Computed values

DFT (r2SCAN) gives Gd₂Ta₂O₇Cl₂ (C2/m) a mean Bader basin volume (Gd) of 14.3 Å³, a mean Bader basin volume (Ta) of 9.3 Å³, a mean Bader basin volume (O) of 12.8 Å³ and a mean Bader basin volume (Cl) of 24.6 Å³.